First-principles data

| compound | space group | case | functional | peak τ-scaled power factor σS²/τ at room temperature [×10¹⁰ W/(m K² s)] | peak τ-scaled power factor σS²/τ at 600 K [×10¹⁰ W/(m K² s)] | peak τ-scaled power factor σS²/τ at 900 K [×10¹⁰ W/(m K² s)] |
|---|---|---|---|---|---|---|
| Sr2PtHfO6 | No. 12 | positive charge carriers (holes) | r2SCAN with spin–orbit coupling | 19 | 30 | 33 |
| NaCl-type potassium iodide | - | n-type conduction | HSE06 with spin–orbit coupling | 2.3 | 6.5 | 12 |